Computed values

When tetragonal VCr₂PtN (P4/mmm) is calculated with r²SCAN, the ρλ along the worst axis is 13.0 ×10⁻¹⁶ Ω m².